Calculated properties

NiCrY₂Si₄ [Pmmn, no. 59] / r²SCAN / rigidity modulus: 69 GPa / Young's modulus of elasticity: 172 GPa
AlGaCu [F4̄3m, no. 216] / RPA on RPBE's orbitals, for r2SCAN's lowest face / RPA surface energy: 1.39 J m-2
AcSBr [P4/nmm, no. 129] / r2SCANh / atomic volume: 32 Å³/atom
NaPbB5O9 [P21/c], Mg on Na's site / r2SCAN with HSE06 band edges (remark: further charges may be stable) / number of singly occupied orbitals in the +1 charge state: 0.00 / number of singly occupied orbitals in the 0 charge state: 1
AgPd₂Sc₃ [P4/mmm, no. 123] / r²SCAN / formation enthalpy: -0.7 eV atom⁻¹
MoSrO₄ [C2/m, no. 12] / r²SCAN / average QTAIM atomic volume of Sr: 18.1 Å³ / average QTAIM atomic volume of Mo: 11.5 Å³ / average QTAIM atomic volume of O: 20.3 Å³
Nb₇BaO₉ [P4/mmm, no. 123], at a temperature of 600 K / r²SCAN / frequency at 50% cumulative lattice thermal conductivity: 143 cm-1 / frequency at 90% cumulative lattice thermal conductivity: 499 cm-1
Mo0.5W0.5S2 on WTe2 / r2SCAN+rVV10 / binding energy Eb: 17.70 meV/Å^2 / d_interlayer: 3.64 Å / interfacial dipole: 0.103 eV
Mo₃V₂Ta [P4/mmm, no. 123] / r²SCAN / size of the V NMR quadrupolar coupling CQ: 0.452 MHz / max. NQR freq. (V): 0.097 MHz
CsKMnBr4 [P21/m] / r2SCAN+U+rVV10 shifted to the HSE06 gap / direct optical absorption onset E_onset at 1 μm⁻¹: 4.93 eV / calculated onset–gap separation (E_onset − E_gap): 0.20 eV / direct optical absorption onset E_onset at 10 μm⁻¹: 5.59 eV / direct contribution to the absorption coefficient at 589 nm: 0.00 per μm / photovoltaic efficiency limit of a 0.5 μm film from direct optical transitions: 0.0 %
PbSb₂Te₄ [R3̄m, no. 166] / r2SCAN+rVV10 / compression modulus: 33 GPa
CuYbSi [P6₃/mmc, no. 194] / r²SCAN / imaginary part of the dielectric constant due to interband transitions at 0.5 eV: 35 / imaginary part of the dielectric constant due to interband transitions at 0.75 eV: 30 / imaginary part of the dielectric constant due to interband transitions at 1 eV: 49 / imaginary part of the dielectric constant due to interband transitions at 1.25 eV: 45 / imaginary part of the dielectric constant due to interband transitions at 1.5 eV: 32 / imaginary part of the dielectric constant due to interband transitions at 2 eV: 11
Ni–Pd metallic glass (50 at.% Ni and 50 at.% Pd) / r²SCAN (remark: a learned potential made the glass; some cells are partly ordered) / harmonic lattice specific heat CV at 500 K: 0.296 kJ/(kg K) / harmonic lattice specific heat CV at 600 K: 0.298 kJ/(kg K)
CuNa₂Cs₃F₉ [P3̄m1, no. 164] / HSE06 / calculated E_gap: 0.0 eV
PbCdK₂ [Cmcm, no. 63] / r2SCAN + spin-orbit coupling / spin-orbit-induced spin splitting in the valence band: 0.00 meV / linear spin-splitting coefficient for holes: 0.00 eV Å / spin splitting ΔCB: 0.00 meV / SOC-induced spin-splitting parameter α (conduction band): 0.00 eV Å
Ruddlesden–Popper Hf₂Ba₃S₇ [I4/mmm, no. 139], hole-type charge carriers / r2SCAN + spin-orbit coupling (remark: The undoped crystal's own electrons and holes change the coefficient by 10 μV/K or more up to 10¹⁸ per cm³ at 900 K, and the second set's often at heavier doping and lower temperature too. Those values hang on the gap, and on giving electrons and holes the same relaxation time. r2SCAN usually makes a gap too narrow. HSE06 gives these bands a gap of 1.49 eV) / Seebeck coefficient α for a doping density of 1e+18/cm³ at 900 K: 262 μV K⁻¹ / Seebeck coefficient α for a doping density of 1e+19/cm³ at 900 K: 570 μV K⁻¹ / Seebeck coefficient α for a doping density of 1e+20/cm³ at 900 K: 383 μV K⁻¹ / Seebeck coefficient α for a doping density of 1e+21/cm³ at 900 K: 201 μV K⁻¹
LiCl·H₂O [Cmcm, no. 63] / r²SCAN / ΔE_hull: 0.0 meV/atom / atomisation energy per atom: 3.55 eV atom⁻¹ / ρ: 1.81 g/cm3 [experiment: LiCl(H2O) (phase not stated): density 1.78 g/cm³ (298 K)]
Al₃Ga₂PAs₄ [Imm2, no. 44] / PET-OMat-S (machine-learned potential) / θD from the mean sound velocity: 372.0 K
NiPtW [I4mm, no. 107] / PBEsol / D(E) averaged from about 0.2 eV below to about 0.2 eV above EF: 0.890 states/eV per atom / avg. Fermi velocity vF: 3.663 10⁵ m/s / Hill-averaged shear modulus GH: 125.0 GPa / E_Hill: 326.5 GPa / elastic stiffness coefficient c11: 491.6 GPa / elastic stiffness coefficient c12: 159.9 GPa
CaSrOTe [P4/nmm, no. 129] / r2SCAN + spin-orbit coupling / spin-orbit-induced spin splitting in the valence band: 0.00 meV / linear spin-splitting coefficient for holes: 0.00 eV Å / spin splitting ΔCB: 0.00 meV / SOC-induced spin-splitting parameter α (conduction band): 0.00 eV Å
Mg2Ta2O7 [C2/m] / HSE06 / atomic volume: 14 Å³/atom
MgZr(SO4)3 [R3c], holes / HSE06 + spin-orbit coupling (remark: The holes are so heavy that they may hop rather than move in bands, which the calculation assumes) / Seebeck coefficient α for a doping density of 1e+18/cm³ at 900 K: 832 μV K⁻¹ / Seebeck coefficient α for a doping density of 1e+19/cm³ at 900 K: 634 μV K⁻¹ / Seebeck coefficient α for a doping density of 1e+20/cm³ at 900 K: 436 μV K⁻¹ / Seebeck coefficient α for a doping density of 1e+21/cm³ at 900 K: 240 μV K⁻¹
ZrSiS(001) on top of Mn₅Ge₃(101̄0) / r2SCAN+rVV10 / interfacial work of separation: 0.50 J m-2 / minimum atom–atom distance between film and substrate: 2.41 Å / contact potential Vc: -0.03 eV
double half-Heusler NiFeTi₂Sb₂ / HSEsol / atomic volume: 17 Å³/atom